First-principles data

| Formula | Space group | Method | Result |
|---|---|---|---|
| VTcCl6 | P312, trigonal | r2SCAN+U | unit cell volume 197.0 Å³; number of atoms in the cell 8 |
| BaSrHf2O6 | P4/mmm, tetragonal | DFT-r2SCAN | unit cell volume 141.3 Å³; number of atoms in the cell 10; volume per atom 14.13 Å³ |
| Nb3TiO8 | P-43m, cubic | MACE-MPA-0 (machine-learned potential) | unit cell volume 129.5 Å³; number of atoms in the cell 12 |
| SnZn4SeTe4 | I4/mmm | PET-MAD-S 1.6 (machine-learned potential) | unit cell volume (20 atoms) 483.7 Å³ |
| CaHOBr | P63mc | SevenNet-l3i5 (machine-learned potential) | unit cell volume 143.2 Å³; number of atoms in the cell 8 |
| Ga8Te2SeS5 | P3m1, trigonal | PET-OMat-S+D3(BJ) (machine-learned potential) | unit cell volume 380.8 Å³; number of atoms in the cell 16 |
| WMo3 | R-3m, rhombohedral | PET-OMAD-S (machine-learned potential) | unit cell volume (hexagonal axes) 185.2 Å³; number of atoms in the cell 12 |
| CoSnSb | F-43m, cubic | N12 | unit cell volume 230.0 Å³; number of atoms in the cell 12; volume per atom 19.17 Å³ |
| η-TiNi3 | - | DFT (LDA) | unit cell volume 174.4 Å³; number of formula units Z 4; volume per atom 10.90 Å³ |
| AlTaN2O | Fmmm, orthorhombic | optB88-vdW | unit cell volume 486.4 Å³; number of formula units Z 8; volume per atom 12.16 Å³ |
| Pb2ZnO2Cl2 | C2/m, monoclinic | r2SCAN+rVV10 | unit cell volume 277.2 Å³; number of atoms in the cell 14; volume per atom 19.80 Å³ |
| BaSrAl4O8 | P1 | MACE-MPA-0 (machine-learned potential) | unit cell volume (14 atoms) 209.4 Å³ |